Computed values

According to r2SCAN, orthorhombic Y2AuIn3 intermetallic in Pmm2 has a net spin moment μS from a spin-orbit calculation of 0.40 μB per formula unit.